compound & space group & theory & result \\
\hline
MgRh$_2$RuO$_6$ & R3 & r2SCAN shifted to the HSE06 gap & zero-frequency electronic refractive index 3.03; high-frequency dielectric constant 9.19; refractive index at 589 nm 3.05; long-wavelength birefringence 0.155; birefringence value (Δn) at λ = 589 nm 0.508; direct optical absorption onset E$_{onset}$ at 1 μm⁻¹ 1.77 eV \\
Ca$_3$LaP$_3$ & P2$_1$3 & r2SCAN shifted to the HSE06 gap & zero-frequency electronic refractive index 3.01; high-frequency dielectric constant 9.04; refractive index at 589 nm 3.78; direct optical absorption onset E$_{onset}$ at 1 μm⁻¹ 1.90 eV; theoretical absorption onset energy minus bandgap 0.02 eV; direct optical absorption onset E$_{onset}$ at 10 μm⁻¹ 2.32 eV \\
RbPbTbBr$_6$ & P$\bar{3}$1c & r2SCAN+rVV10 shifted to the HSE06 gap & zero-frequency electronic refractive index 1.86; high-frequency dielectric constant 3.45; refractive index at 589 nm 1.91; long-wavelength birefringence 0.043; birefringence value (Δn) at λ = 589 nm 0.052; ν$_d$ 22 \\
CuMg$_{30}$AlO$_{32}$ & P4/mmm & r2SCAN shifted to the HSE06 gap & zero-frequency electronic refractive index 1.68; high-frequency dielectric constant 2.82; refractive index at 589 nm 1.69; long-wavelength birefringence 0.001; birefringence value (Δn) at λ = 589 nm 0.002; ν$_d$ 70 \\